| formula | space group | method | remark | result |
|---|---|---|---|---|
| AcTeBr | Pnma | r2SCAN | - | conventional cell volume (Z = 4) 485.6 Å³ |
| Mg3ZnO4 | C2/m | vdW-DF-C09 | - | volume of the conventional unit cell 153.0 Å³; number of formula units Z 2; volume per atom 9.561 Å³ |
| Sr4CuMn2O9 | P1 | r2SCAN+U | - | cell volume 624.0 Å³; number of atoms in the cell 48 |
| BTa3 | Pmc2_1, No. 26 | r2SCAN | - | conventional cell volume (Z = 16) 937.6 Å³; volume per atom 14.65 Å³ |
| AlN2Y | P4/mmm, No. 123 | AM05 | - | conventional cell volume 47.99 Å³; number of formula units Z 1 |
| zinc-blende BP | F-43m | LDA | - | unit cell volume 91.04 Å³; number of formula units Z 4 |
| cubic double perovskite CdO6Sr2W | Fm-3m, No. 225 | SevenNet-l3i5 (machine-learned potential) | - | conventional cell volume 583.6 Å³; number of formula units Z 4 |
| NaCuAs | P4/nmm | PBE | - | unit cell volume (Z = 2) 114.5 Å³; volume per atom 19.08 Å³ |
| AlTaTi | Pnma, No. 62 | r2SCAN | - | volume of the unit cell 201.6 Å³; number of formula units Z 4; volume per atom 16.80 Å³ |
| S2Te | R-3m, No. 166 | PET-OMAD-S+D3(BJ) (machine-learned potential) | doubtful: it relaxed to a cell whose proportions differ from the given one's by over 8% | cell volume V (hexagonal axes) 202.8 Å³; number of formula units Z 3 |
| Al3Ca2MgNi4 | P-4m2, No. 115 | PET-OMAD-S (machine-learned potential) | - | unit cell volume 169.3 Å³; number of formula units Z 1; volume per atom 16.93 Å³ |
| Cr2PdV | Ama2, No. 40 | SevenNet-l3i5 (machine-learned potential) | - | cell volume V (16 atoms) 209.7 Å³; volume per atom 13.11 Å³ |
| GePtTi | P-62m, No. 189 | PBEsol | - | conventional cell volume 138.6 Å³; number of atoms in the cell 9 |
| LaNaO6Rh2 | Pmn2_1, No. 31 | r2SCAN | - | volume of the conventional unit cell (20 atoms) 232.2 Å³ |
| MgNO5Si2Y | C2, No. 5 | r2SCAN | - | conventional cell volume 434.4 Å³; number of formula units Z 4 |
| Cl3CsIn | I4/m, No. 87 | r2SCANh | - | cell volume V 3237 Å³; number of formula units Z 20 |
| Cu6Al5 | C2/c | EAM (force field) | - | unit cell volume (Z = 4) 631.9 Å³; volume per atom 14.36 Å³ |
| Y4AgHg3 | I4/mmm | PBEsol | - | unit cell volume (Z = 2) 387.7 Å³ |
| cubic NTa | - | SevenNet-0 (machine-learned potential) | - | unit-cell volume 86.46 Å³; number of formula units Z 4 |
| AlH2ScTe2 | Pmm2, No. 25 | PBEsol | - | cell volume V (Z = 1) 100.7 Å³; volume per atom 16.78 Å³ |
| Tb6Mn23 | Fm-3m | r2SCAN | - | unit cell volume 2076 Å³; number of atoms in the cell 116 |
| Fe2(SeO3)3 | P63/m | PBEsol | - | volume of the conventional unit cell (Z = 2) 398.4 Å³ |
| KNbO3 | Pm-3m, No. 221 | vdW-DF2 | - | cell volume V 67.80 Å³; number of formula units Z 1 |
| HfTiV2N4 | P2/m | optB88-vdW | - | unit-cell volume 78.54 Å³; number of formula units Z 1; volume per atom 9.818 Å³ |
| FeRh4 | I4/m, No. 87 | HSE06 | not the ground state | volume of the conventional unit cell 135.3 Å³; number of formula units Z 2 |
| CoMnNi2Pt2 | P2/m, No. 10 | SevenNet-0 (machine-learned potential) | - | unit cell volume (6 atoms) 75.82 Å³; volume per atom 12.64 Å³ |
| NbNiO6Sr2 | I4/m, No. 87 | r2SCAN | - | unit-cell volume (20 atoms) 239.8 Å³ |
| Al3BiCd | P2_1/m, No. 11 | BEEF-vdW | - | cell volume V 219.7 Å³; number of atoms in the cell 10; volume per atom 21.97 Å³ |
| I7KTb2 | C2/m, No. 12 | r2SCAN+rVV10 | - | unit cell volume (Z = 4) 1805 Å³; volume per atom 45.12 Å³ |
| V6Nb | R-3 | PBEsol | - | cell volume (hexagonal axes) 286.2 Å³; number of atoms in the cell 21 |
| AcNbO6Zr | C2/m, No. 12 | PBE0 | - | volume of the unit cell (Z = 4) 539.3 Å³ |
| STeZn2 | P3m1, No. 156 | PBE | - | unit cell volume (4 atoms) 99.22 Å³ |